Simulation summary

crystal	method	first-stage gravimetric Mg uptake capacity [%]
cubic NaWO3	DFT-r2SCAN	2.4